formula & space group & system & method & result \\
\hline
Lu₇InO₁₂ & Pm & same cell size and shape as Sc₇InO₁₂ & DFT (PBEsol) & lowest zone-centre optic mode frequency (negative when imaginary) 69.89 cm^-1; relative permittivity ε_r (electronic contribution, averaged over directions) 5.235; n_∞ (orientational average) 2.288 \\
La₂Zn₂PSbO₂ & P4mm & uniaxially strained by +1.5% along [100] & GAM & lowest zone-centre optic mode frequency (negative when imaginary) 33.28 cm^-1 \\
SnZn₄Se₅ & I4̄ & - & DFT (r2SCAN) & lowest zone-centre optic mode frequency (negative when imaginary) 52.63 cm^-1 \\
Cs2AuBr & Cmcm & - & DFT (PBEsol) & lowest zone-centre optic mode frequency (negative when imaginary) 14.65 cm^-1 \\
SrPtCuZn & R3m & ε = +2.4% along [11̄00], all other strain components zero & DFT (r2SCAN) & lowest zone-centre optic mode frequency (negative when imaginary) 63.42 cm^-1 \\
FeNi₄ & Immm & (100) biaxial strain, ε = +3% & DFT (r2SCAN) & lowest zone-centre optic mode frequency (negative when imaginary) 114.9 cm^-1 \\
Mg₃S₂Se & R3m & - & DFT (PBEsol) & lowest zone-centre optic mode frequency (negative when imaginary) 56.27 cm^-1 \\
Na₂Li₂SrP₂ & R3̄m & - & r2SCAN+D3(BJ)-ATM & lowest zone-centre optic mode frequency (negative when imaginary) 108.0 cm^-1; relative permittivity ε_r (electronic contribution, averaged over directions) 6.369; n_∞ (orientational average) 2.524 \\
Ir₂CuAl & P4/mmm & - & PET-OMAD-S (machine-learned potential) & lowest zone-centre optic mode frequency (negative when imaginary) 74.76 cm^-1 \\
NaBiF6 & P312 & - & DFT (PBEsol) & lowest zone-centre optic mode frequency (negative when imaginary) 66.82 cm^-1 \\
La₃Rh₂In₃ & P6̄2m & - & PET-OMAD-S (machine-learned potential) & lowest zone-centre optic mode frequency (negative when imaginary) 40.84 cm^-1 \\
ScCo₂Sn & Fm3̄m & at 15 GPa & PET-OMat-S (machine-learned potential) & lowest zone-centre optic mode frequency (negative when imaginary) 214.2 cm^-1 \\
orthorhombic perovskite LaGaO₃ & - & - & DFT (r2SCAN) & lowest zone-centre optic mode frequency (negative when imaginary) 66.17 cm^-1; relative permittivity ε_r (electronic contribution, averaged over directions) 4.631; n_∞ (orientational average) 2.152 \\
Mg₅Se₂Te₃ & I4̄m2 & - & vdW-DF-C09 & lowest zone-centre optic mode frequency (negative when imaginary) 36.05 cm^-1 \\
CS₂ & Cmce & at 3 GPa & DFT-LDA & lowest zone-centre optic mode frequency (negative when imaginary) 82.45 cm^-1 \\
rhombohedral BiAlO₃ & - & - & DFT (r2SCAN) & lowest zone-centre optic mode frequency (negative when imaginary) 76.85 cm^-1; directionally averaged lattice thermal conductivity κ_L at 300 K 4.807 W/mK; κ_L perpendicular to c at 300 K 4.626 W/mK; average lattice thermal conductivity of the isotopically pure crystal at 300 K 4.808 W/mK \\
ZrAlSe & P4/nmm & - & optPBE-vdW & lowest zone-centre optic mode frequency (negative when imaginary) 94.49 cm^-1 \\
Pb₂Cd₂Se₃Te & Pm & - & DFT (PBEsol) & lowest zone-centre optic mode frequency (negative when imaginary) 15.98 cm^-1 \\
CuBiZrS₄ & Imma & at 0.5 GPa & DFT (r2SCAN) & lowest zone-centre optic mode frequency (negative when imaginary) 40.23 cm^-1 \\
IrPtCuAl & F4̄3m & - & DFT (PBEsol) & lowest zone-centre optic mode frequency (negative when imaginary) 138.4 cm^-1; electron-phonon mass enhancement parameter λ 0.150; mean free path l_e of conduction electrons at 300 K 22.64 nm \\
MgZnO2 & I41/amd & on the lattice of MgNiO2 & hybrid DFT (HSE06) & lowest zone-centre optic mode frequency (negative when imaginary) 171.4 cm^-1 \\
rock-salt CdO & - & uniaxially strained by -0.8% along [001] & hybrid DFT (HSE06) & lowest zone-centre optic mode frequency (negative when imaginary) 239.6 cm^-1 \\
Sc₂TiNbGe₂ & P4̄m2 & - & MACE-MPA-0 (machine-learned potential) & lowest zone-centre optic mode frequency (negative when imaginary) 106.6 cm^-1 \\
Cu₂Pt₃ & P3̄m1 & - & PET-OMAD-S (machine-learned potential) & lowest zone-centre optic mode frequency (negative when imaginary) 80.41 cm^-1 \\